DFT results

At the a model fitted to full electron-phonon transport (PBEsol, on bands fitted to HSE06's, with spin-orbit coupling) level, CdZnGe₂P₄ (space group I4̄, no. 82) shows a best power factor with holes, as a mean over directions, by a model fitted to full matrix elements of 25 μW/(cm K²).
According to a model fitted to full electron-phonon transport (PBEsol, on bands fitted to HSE06's, with spin-orbit coupling), half-Heusler ZrNiGe (space group F4̄3m, no. 216) (carriers: holes) has a best power factor with holes, as a mean over directions, by a model fitted to full matrix elements of 40 μW/(cm K²).
At the a model fitted to full electron-phonon transport (PBEsol, on bands fitted to HSE06's, with spin-orbit coupling) level, 2H-CuScO2 (space group P63/mmc) shows a best power factor with holes, as a mean over directions, by a model fitted to full matrix elements of 16 μW/(cm K²).
At the a model fitted to full electron-phonon transport (PBEsol, on bands fitted to HSE06's, with spin-orbit coupling) level, alpha-PbO shows a best power factor with holes, as a mean over directions, by a model fitted to full matrix elements of 5.7 μW/(cm K²) and a best power factor with electrons, as a mean over directions, by a model fitted to full matrix elements of 6.5 μW/(cm K²).